{"formula": "C₁₁H₅AuCl₂F₅N", "sg": "P1̄", "xc": "r²SCAN+rVV10", "energy above the convex hull [meV/atom]": 318, "cohesive energy (E_coh) [eV per atom]": 4.91, "crystal density [g/cm³]": 2.69, "E_form (SOC) [eV per atom]": -0.424}
{"formula": "Cs₂InAlCl₆", "sg": "Fm3̄m", "xc": "r²SCAN+rVV10", "energy above the convex hull [meV/atom]": 48, "cohesive energy (E_coh) [eV per atom]": 3.51, "crystal density [g/cm³]": 3.45}
{"formula": "Cs₂PbICl₃", "sg": "I4mm", "xc": "r²SCAN+rVV10", "energy above the convex hull [meV/atom]": 22, "cohesive energy (E_coh) [eV per atom]": 3.24, "crystal density [g/cm³]": 4.09, "E_form (SOC) [eV per atom]": -1.765}
{"formula": "Tl₂Cu₂TiS₄", "sg": "P4₂/mcm", "xc": "r²SCAN", "energy above the convex hull [meV/atom]": 0.0, "cohesive energy (E_coh) [eV per atom]": 4.00, "crystal density [g/cm³]": 5.92, "E_form (SOC) [eV per atom]": -0.799}
{"formula": "RbPbPaS₄", "sg": "Imma", "xc": "r²SCAN+rVV10", "energy above the convex hull [meV/atom]": 68, "cohesive energy (E_coh) [eV per atom]": 4.71, "crystal density [g/cm³]": 5.12, "E_form (SOC) [eV per atom]": -1.384}
{"formula": "BiCuOS", "sg": "C222₁", "xc": "r²SCAN", "energy above the convex hull [meV/atom]": 86, "cohesive energy (E_coh) [eV per atom]": 3.67, "crystal density [g/cm³]": 6.94, "E_form (SOC) [eV per atom]": -0.564}
{"formula": "Y(OH)3", "sg": "R-3", "xc": "r²SCAN", "energy above the convex hull [meV/atom]": 19, "cohesive energy (E_coh) [eV per atom]": 4.89, "crystal density [g/cm³]": 3.22, "experiment": "Y(OH)3 (P63/m): density 3.9 g/cm³"}
{"formula": "C6H5FN2O2", "sg": "P21/c", "xc": "r²SCAN+rVV10", "energy above the convex hull [meV/atom]": 478, "cohesive energy (E_coh) [eV per atom]": 4.82, "crystal density [g/cm³]": 1.76}
{"formula": "K₄BeBi₂", "sg": "R3̄m", "xc": "r²SCAN+rVV10", "energy above the convex hull [meV/atom]": 42, "cohesive energy (E_coh) [eV per atom]": 2.19, "crystal density [g/cm³]": 3.34, "E_form (SOC) [eV per atom]": -0.370}
{"formula": "Ra₂MnThO₆", "sg": "Fm3̄m", "xc": "r²SCAN+U", "energy above the convex hull [meV/atom]": 40, "crystal density [g/cm³]": 9.08, "E_form (SOC) [eV per atom]": -3.040}
{"formula": "Cs₂Zn(SO₄)₂·6H₂O Tutton's salt", "xc": "r²SCAN", "energy above the convex hull [meV/atom]": 0.0, "cohesive energy (E_coh) [eV per atom]": 3.86, "crystal density [g/cm³]": 2.90, "experiment": "density 2.8753 g/cm³ (293 K)"}
{"formula": "Li₃PoO₃(OH)", "sg": "P2₁/m", "xc": "r²SCAN+rVV10", "energy above the convex hull [meV/atom]": 0.0, "cohesive energy (E_coh) [eV per atom]": 4.02, "crystal density [g/cm³]": 4.90, "E_form (SOC) [eV per atom]": -1.621}
{"formula": "C21H24O8S2", "sg": "P1", "xc": "r²SCAN+rVV10", "energy above the convex hull [meV/atom]": 245, "cohesive energy (E_coh) [eV per atom]": 4.76, "crystal density [g/cm³]": 1.49}
{"formula": "Fr3Bi2Cl9", "sg": "P-3m1", "xc": "r²SCAN+rVV10", "energy above the convex hull [meV/atom]": 0.0, "crystal density [g/cm³]": 4.94, "E_form (SOC) [eV per atom]": -1.714}
{"formula": "Rb₂MoO₃(SeO₃)", "sg": "Pnma", "xc": "r²SCAN", "energy above the convex hull [meV/atom]": 0.0, "cohesive energy (E_coh) [eV per atom]": 4.52, "crystal density [g/cm³]": 4.20}
{"formula": "LiHSeO3", "sg": "P212121", "xc": "r²SCAN", "energy above the convex hull [meV/atom]": 0.0, "cohesive energy (E_coh) [eV per atom]": 3.80, "crystal density [g/cm³]": 3.03}
{"formula": "Na2Ba3Cr4F20", "sg": "P21/c", "xc": "r²SCAN+U", "energy above the convex hull [meV/atom]": 0.0, "crystal density [g/cm³]": 4.27}
{"formula": "K₂Ag₂NiCl₆", "sg": "C2/m", "xc": "r²SCAN+U+rVV10", "energy above the convex hull [meV/atom]": 76, "crystal density [g/cm³]": 3.05}
{"formula": "CaYAgTe3", "sg": "Pnma", "xc": "r²SCAN+rVV10", "energy above the convex hull [meV/atom]": 1, "cohesive energy (E_coh) [eV per atom]": 4.24, "crystal density [g/cm³]": 5.80, "E_form (SOC) [eV per atom]": -1.355}
{"formula": "RbAg2PS4", "sg": "I-42m", "xc": "r²SCAN+rVV10", "energy above the convex hull [meV/atom]": 0.0, "cohesive energy (E_coh) [eV per atom]": 3.47, "crystal density [g/cm³]": 4.20}
{"formula": "KCuTcCl₆", "sg": "P3̄1c", "xc": "r²SCAN+rVV10", "energy above the convex hull [meV/atom]": 60, "cohesive energy (E_coh) [eV per atom]": 3.42, "crystal density [g/cm³]": 2.94}
{"formula": "LiAcI₄", "sg": "C2/m", "xc": "r²SCAN+rVV10", "energy above the convex hull [meV/atom]": 101, "cohesive energy (E_coh) [eV per atom]": 3.46, "crystal density [g/cm³]": 4.89, "E_form (SOC) [eV per atom]": -1.569}
{"formula": "K₂RuOF₄", "sg": "Pbam", "xc": "r²SCAN", "energy above the convex hull [meV/atom]": 0.0, "cohesive energy (E_coh) [eV per atom]": 4.22, "crystal density [g/cm³]": 3.69}
{"formula": "CaGeO₃", "sg": "C2/c", "xc": "r²SCAN", "energy above the convex hull [meV/atom]": 14, "cohesive energy (E_coh) [eV per atom]": 5.42, "crystal density [g/cm³]": 3.98, "experiment": "CaGeO3 (perovskite, Pnma): density 5.17 g/cm³"}